DFT results

We ran PBEsol on YbKBr3 (space group Pm-3m) (+0.75% biaxial strain in the (111) plane) (remark: 4f levels left out) and found that its calculated lowest direct band-gap energy E_dir is 4.104 eV.